DFT results

monoclinic Sc6CSe3S2 [#12] was studied in r2SCAN, where its number of electrons in occupied 3p states per S atom equals 4.8 and its centre of gravity of the occupied S 3p states with respect to the Fermi energy equals -5.56 eV.